Computed values

KPb2PCl2 (space group P-6m2) | DFT-PBE | volume of the unit cell 179.3 Å³ | number of formula units Z 1 | volume per atom 29.88 Å³